Computed values

tetragonal NbNi₁₄Al [P4/mmm] | r2SCAN meta-GGA | average QTAIM charge of Nb: 1.24 e | average QTAIM charge of Ni: -0.24 e | average QTAIM charge of Al: 2.06 e
monoclinic Rb₃NaU₃Se₈ [C2/m] | r2SCAN+rVV10 | average QTAIM charge of Rb: 0.80 e | average QTAIM charge of Na: 0.86 e | average QTAIM charge of U: 1.98 e | average QTAIM charge of Se: -1.15 e
CsKTl2Cl8 [I-4] | r2SCAN+rVV10 | average QTAIM charge of Cs: 0.87 e | average QTAIM charge of K: 0.88 e | average QTAIM charge of Tl: 1.37 e | average QTAIM charge of Cl: -0.56 e
monoclinic La₂Y₅ [C2/c] | r2SCAN meta-GGA | average QTAIM charge of La: -0.04 e | average QTAIM charge of Y: 0.02 e
monoclinic Li₂In₂Te₃Se [C2] | r2SCAN+rVV10 | average QTAIM charge of Li: 0.88 e | average QTAIM charge of In: 0.93 e | average QTAIM charge of Te: -0.85 e | average QTAIM charge of Se: -1.06 e
TlLaTiS4 [P21/m] | r2SCAN+rVV10 | average QTAIM charge of Tl: 0.68 e | average QTAIM charge of La: 1.94 e | average QTAIM charge of Ti: 1.76 e | average QTAIM charge of S: -1.09 e
Ca3Au4Sn4 [Immm] | r2SCAN meta-GGA | average QTAIM charge of Ca: 1.43 e | average QTAIM charge of Au: -1.26 e | average QTAIM charge of Sn: 0.18 e
monoclinic Ag₂MgZr₂F₁₄ [C2/m] | r2SCAN meta-GGA | average QTAIM charge of Ag: 1.33 e | average QTAIM charge of Mg: 1.81 e | average QTAIM charge of Zr: 2.91 e | average QTAIM charge of F: -0.74 e
Sr3TiNb2O9 [P-3m1] | r2SCAN+U | average QTAIM charge of Sr: 1.63 e | average QTAIM charge of Ti: 2.22 e | average QTAIM charge of Nb: 2.58 e | average QTAIM charge of O: -1.36 e
Sr3Mg2In [P-3m1] | r2SCAN meta-GGA | average QTAIM charge of Sr: 1.19 e | average QTAIM charge of Mg: -0.84 e | average QTAIM charge of In: -1.89 e
orthorhombic Ba₂BiVO₆ [Cmc2₁] | r2SCAN meta-GGA | average QTAIM charge of Ba: 1.63 e | average QTAIM charge of Bi: 1.84 e | average QTAIM charge of V: 2.22 e | average QTAIM charge of O: -1.22 e
monoclinic Fe₂Ni₈Ge [C2/m] | r2SCAN meta-GGA | average QTAIM charge of Fe: 0.45 e | average QTAIM charge of Ni: -0.13 e | average QTAIM charge of Ge: 0.12 e
Zr2Mn3Ir [R-3m] | r2SCAN meta-GGA | average QTAIM charge of Zr: 1.39 e | average QTAIM charge of Mn: -0.19 e | average QTAIM charge of Ir: -2.23 e
half-Heusler ErAuPb | r2SCAN meta-GGA | average QTAIM charge of Er: 1.69 e | average QTAIM charge of Au: -1.42 e | average QTAIM charge of Pb: -0.28 e
orthorhombic NaAgZnF₄ [Imma] | r2SCAN meta-GGA | average QTAIM charge of Na: 0.90 e | average QTAIM charge of Ag: 0.75 e | average QTAIM charge of Zn: 1.50 e | average QTAIM charge of F: -0.79 e
CaIn2Ga4 [Cmcm] | r2SCAN meta-GGA | average QTAIM charge of Ca: 1.39 e | average QTAIM charge of In: 0.03 e | average QTAIM charge of Ga: -0.37 e